First-principles data

alpha-lead monoxide, Tl$_{Pb}$ center / r²SCAN+rVV10 with HSE06 band edges (remark: further charges may be stable) / (0/−) charge transition level above the VBM: 0.48 eV / (0/−) charge transition level below the CBM: 1.42 eV
BaYAgSe$_3$ (Cmcm, #63), V$_{Ba}$ center / HSE06 hybrid DFT (remark: further charges may be stable) / (−/2−) charge transition level above the VBM: 0.12 eV / (−/2−) charge transition level below the CBM: 1.95 eV
Ba3Si4P6 (P21/m), P vacancy, site 4f at 0.29 0.0 0.18 / HSE06 hybrid DFT / (+/0) charge transition level above the VBM: 1.08 eV / (+/0) charge transition level below the CBM: 0.00 eV
W$_3$Se$_4$S$_2$ (P-6m2, #187), Re$_{W}$ center, Wyckoff position 2h (1/3, 2/3, 0.32) / r²SCAN+rVV10 with HSE06 band edges (remark: The perfect crystal gains by a distortion that a defect or a carrier set off in another calculation, so it is probably unstable at 0 K, and these numbers are for the undistorted form) / (+/0) charge transition level above the VBM: 1.02 eV / (+/0) charge transition level below the CBM: 0.06 eV
ordered Cd$_{0.25}$Zn$_{0.75}$S (P-43m, #215), S$_{Zn}$ center / r²SCAN with HSE06 band edges / (−/2−) charge transition level above the VBM: 2.23 eV / (−/2−) charge transition level below the CBM: 0.71 eV
HgCd2S3 (Cc), S on Hg's site / DD-RSH-CAM (remark: further charges may be stable) / (2+/+) charge transition level above the VBM: 0.34 eV / (2+/+) charge transition level below the CBM: 1.59 eV / (+/0) charge transition level above the VBM: 1.08 eV / (+/0) charge transition level below the CBM: 0.85 eV
Tl2HfSe3 (P21/m), N on Se's site, site 2e at 0.69 0.25 0.01 / r²SCAN+rVV10 with HSE06 band edges / (0/−) charge transition level above the VBM: 0.01 eV
Rb$_2$GeS$_3$ (C2/m, #12), V$_{Rb}$ center, Wyck. 4i, x/a = 0.08, y/b = 0, z/c = 0.36 / r²SCAN+rVV10 with HSE06 band edges (remark: further charges may be stable) / (0/−) charge transition level above the VBM: 1.11 eV / (0/−) charge transition level below the CBM: 2.28 eV
MgCN$_2$ (magnesium carbodiimide) (P6$_3$/mmc, #194), V$_{N}$ center / r²SCAN with HSE06 band edges / (+/0) charge transition level above the VBM: 3.97 eV / (+/0) charge transition level below the CBM: 1.00 eV / (0/−) charge transition level above the VBM: 4.45 eV / (0/−) charge transition level below the CBM: 0.52 eV / (−/2−) charge transition level above the VBM: 4.64 eV / (−/2−) charge transition level below the CBM: 0.33 eV
tetragonal bismuthyl chloride, F$_{O}$ center / HSE06 hybrid DFT / (+/0) charge transition level above the VBM: 3.58 eV / (+/0) charge transition level below the CBM: 0.00 eV
ordered Ga$_{0.25}$Al$_{0.75}$N (Pm, #6), V$_{N}$ center, position 1a, x/a = 0.88, y/b = 0, z/c = 0.34 / HSE06 hybrid DFT (remark: further charges may be stable) / (3+/2+) charge transition level above the VBM: 0.68 eV / (3+/2+) charge transition level below the CBM: 4.25 eV / (2+/+) charge transition level above the VBM: 0.75 eV / (2+/+) charge transition level below the CBM: 4.18 eV / (+/0) charge transition level above the VBM: 3.94 eV / (+/0) charge transition level below the CBM: 0.99 eV
Cd$_3$BeS$_4$ (P-43m, #215), Li$_{Cd}$ center / r²SCAN with HSE06 band edges / (0/−) charge transition level above the VBM: 0.50 eV / (0/−) charge transition level below the CBM: 2.25 eV
HfSiO4 (I41/amd), Si vacancy / HSE06 hybrid DFT (remark: v_Si(-4) may not be converged; v_Si can rearrange into a lower defect) / (−/4−) charge transition level above the VBM: 3.04 eV / (−/4−) charge transition level below the CBM: 4.20 eV
CaGa$_2$As$_2$ (R-3m, #166), S$_{As}$ center / HSE06 hybrid DFT / (+/0) charge transition level above the VBM: 0.39 eV / (+/0) charge transition level below the CBM: 0.01 eV
zincblende magnesium selenide, Zn$_{Mg}$ center / r²SCAN+rVV10 with HSE06 band edges / (+/0) charge transition level above the VBM: 0.19 eV / (+/0) charge transition level below the CBM: 3.48 eV
AlN (aluminium nitride), C$_{N}$-Mg$_{Al}$ pair / HSE06 hybrid DFT (remark: C_N–Mg_Al(+5) can rearrange into a lower defect; C_N–Mg_Al(+5) may not be converged; C_N–Mg_Al(+4) can rearrange into a lower defect; C_N–Mg_Al(+4) may not be converged) / (5+/4+) charge transition level above the VBM: 0.02 eV / (5+/4+) charge transition level below the CBM: 5.58 eV